{"compound": "CoZr6Sb2", "space_group": "P-62m", "method": "the bands' velocities (r²SCAN, with PBEsol's spin-orbit correction)", "r2SCAN plasma frequency [eV]": 3.19}